Simulation summary

Crystal & Space group & System & Functional & Remark & Result & observed \\
\hline
Ge1 Pd4 Si3 Y2 & P-4m2 & - & r²SCAN & metallic, and in good metals electrons carry most of the heat & longitudinal sound velocity 5.10 km/s; shear wave velocity 2.31 km/s; Debye sound velocity vD 2.60 km/s; Debye temperature (ΘD) 299 K; minimum lattice contribution to the thermal conductivity 0.80 W m-1 K-1 & - \\
Cs2NaNF6 & Fm-3m & at 6 GPa & SCAN+rVV10 & - & electron effective mass 1.49 m0 & - \\
BeSnN2 & I-42d & - & r²SCAN & signs depend on the cell's orientation & 41 component of the linear electro-optic tensor r 1.21 pm/V; 63 component of the linear electro-optic tensor r 0.89 pm/V & - \\
Cs2HgBr2F2 & I4/mmm & - & r²SCAN+rVV10 & - & atomic volume 29 A^3/atom & - \\
Cu3Ag & P4/mmm & - & r²SCAN & - & elastic stiffness constant C11 202 GPa; elastic stiffness constant C12 96.1 GPa; elastic stiffness constant C13 131 GPa; elastic stiffness constant C33 156 GPa; elastic stiffness constant C44 74.1 GPa; elastic stiffness constant C66 44.9 GPa & - \\
rutile GeO2 & P42/mnm & Pb substituting for Ge, 1 in 8 & HSE06 & - & substitutional energy 4.1 eV & - \\
rutile CrO2 & P42/mnm & - & r²SCAN+U & - & maximum local magnetic moment 1.91 μB; magnetisation μ0M 0.82 T; unsigned degree of spin polarisation at EF 100 %; energy of the lowest non-ferromagnetic order relative to the ferromagnetic state 167 meV per magnetic atom & saturation magnetisation 0.647 T (298 K) \\
Li4 N7 Y2 Zr3 & P-3m1 & - & r²SCAN & - & E_form -1.5 eV atom⁻¹ & - \\
Pd1 Pt3 Si4 & Cm & - & r²SCAN & - & density of states within about 0.4 eV of the Fermi energy 0.234 states/eV per atom; E − E(Pm ordering) 1.452 meV atom⁻¹ & - \\
K1 O5 V1 Zr1 & C2/c & - & r²SCAN & - & valence-band separation Ev1 − Ev2 0.39 eV & - \\
La10RuAl3 & P63/mmc & 99Ru Mössbauer spectrum & r²SCAN & - & chemical isomer shift of Ru relative to ruthenium metal 0.29 mm/s; ruthenium nuclear quadrupole coupling e²Qq 0.43 mm/s; Ru-site Vzz 5.60 ×10²¹ V/m²; Ru-site field-gradient asymmetry parameter 0.00 & - \\
Ag2 Mg1 S1 Se3 Si1 & Cm & negative charge carriers (e⁻) & r²SCAN + SOC & - & S (900 K, doping 1e+18 cm⁻³) -432 uV/K; S (900 K, doping 1e+19 cm⁻³) -240 uV/K; S (900 K, doping 1e+20 cm⁻³) -91 uV/K & - \\
Cu6Au5Ga & Cmmm & - & r²SCAN & - & elastic stiffness constant C11 191 GPa; elastic stiffness constant C12 130 GPa; elastic stiffness constant C13 144 GPa; elastic stiffness constant C22 192 GPa; elastic stiffness constant C23 142 GPa; elastic stiffness constant C33 162 GPa & - \\
Ti2Sn & I4/mmm & - & LDA & - & density of states within about 0.2 eV of the Fermi energy 1.005 states/eV per atom; mean magnitude of the group velocity on the Fermi surface 1.937 10⁵ m/s & - \\
Cr1 Rh2 Sn1 & Fm-3m & - & PBEsol+SOC & - & density of states within about 0.2 eV of the Fermi energy 0.732 states/eV per atom; max. atomic spin moment ms 3.015 μB; highest atom-resolved orbital moment mL in absolute value 0.015 μB & - \\
Ag2 Sn3 Te4 & C2/m & - & r²SCAN+rVV10 & - & K0 37 GPa & - \\
Ga1 In2 Zr1 & I4/mmm & at 1 GPa & HSE06 & - & lowest Γ-point phonon frequency excluding acoustic modes (imaginary reported as negative) 90.59 1/cm & - \\
Fd-3m SrPd2(111) on C2/c Nb2O5(100) & - & - & r²SCAN+rVV10 & this method failed a lab check: work of separation & work of separation per unit area 1.40 J m⁻² & - \\
Al11 N1 O15 & P1 & - & r²SCAN & - & RMS atomic displacement (Al, a axis, 298 K) 0.057 angstrom; root-mean-square displacement of aluminum atoms along b at 298 K 0.055 angstrom; u_rms of Al along c at 298 K 0.056 angstrom; RMS atomic displacement (O, a axis, 298 K) 0.061 angstrom; root-mean-square displacement of oxygen atoms along b at 298 K 0.061 angstrom; u_rms of O along c at 298 K 0.061 angstrom & - \\
P4/mmm MnIr(112)/Fm-3m PbTe(110) & - & - & r²SCAN+rVV10 & - & shortest distance across the interface 2.62 angstrom & - \\
InAlTe2 & Cm & +1.5% uniaxial strain along [100] & GAM & doubtful: it relaxed to a cell whose proportions differ from the given one's by over 8% & elastic strain energy 0.692 meV atom⁻¹; uniaxial stress (tension positive) 0.388 GPa & - \\
Ni0.75Zn0.25WO4 & P2/c & disordered solid solution & r²SCAN+U & - & mixing energy per atom (ΔE_mix) 0.5 meV atom⁻¹; regular-solution interaction parameter 0.016 eV per shared site; net spin moment ms 0.00 Bohr magnetons per atom; volumetric mass density 7.91 g cm⁻³; relative volume deviation from Vegard's law 0.0 % & - \\
C9H10O4 & P21 & - & r²SCAN+rVV10 & - & E_above_hull 196 meV atom⁻¹; cohesion energy 4.92 eV atom⁻¹; volumetric mass density 1.46 g cm⁻³ & - \\
Sb1 Se3 Te2 Y6 & C2/m & - & r²SCAN+rVV10 & - & bandwidth of hyperbolic dispersion 0.33 eV; mean interband ε″ (800–2500 nm) 21 & - \\
Fe3 Ir1 La4 Si4 & P-4m2 & - & r²SCAN & - & volume dependence of the magnetic moment, ∂ln m/∂ln V 0.13 & - \\
bismuth indate & C2/c & - & r²SCAN & - & mh* at 16° from [101] 2.8 m0; hole effective mass along the b axis 3.9 m0; mh* at 14° from [10−1] 7.0 m0 & - \\
Mg2 Pt5 Sn1 & Pbam & - & r²SCAN & - & ρλ along the worst axis 45.0 ×10⁻¹⁶ Ω m² & - \\
Ba4 Bi2 O1 & I4mm & v_Bi, site 2a at 0 0 0.53, in the growth that favours it most & r²SCAN+rVV10 with HSE06 band edges & - & formation energy (charge +3, Fermi level at VBM) -0.43 eV; formation energy (charge +2, Fermi level at VBM) -0.99 eV; formation energy (charge +1, Fermi level at VBM) -0.36 eV; formation energy (charge 0, Fermi level at VBM) 0.70 eV & - \\
ZB indium(III) phosphide & - & Se_P, in the growth that favours it most & r²SCAN+rVV10 with HSE06 band edges & further charges may be stable & formation energy (charge +1, Fermi level at VBM) -0.78 eV; formation energy (charge 0, Fermi level at VBM) 0.63 eV & - \\
H8 La1 Mg2 Mn1 & P-3m1 & - & r²SCAN & - & La-site Vzz -22.5 ×10²¹ V/m²; La-site field-gradient asymmetry parameter 0.00; magnitude of CQ(La) 112 MHz; highest nuclear quadrupole resonance frequency of lanthanum 24.0 MHz; Mg-site Vzz 0.59 ×10²¹ V/m²; Mg-site field-gradient asymmetry parameter 0.00 & - \\
TaWTe4 & Cm & - & r²SCAN+rVV10 & metallic, and in good metals electrons carry most of the heat & Pugh's ratio B/G 2.12; longitudinal sound velocity 2.89 km/s; shear wave velocity 1.56 km/s; Debye sound velocity vD 1.74 km/s; Debye temperature (ΘD) 174 K; minimum lattice contribution to the thermal conductivity 0.38 W m-1 K-1 & - \\
pyrochlore La2Hf2O7 & Fd-3m & - & r²SCAN+D4 & - & highest Γ phonon frequency (with NAC) 761 1/cm & - \\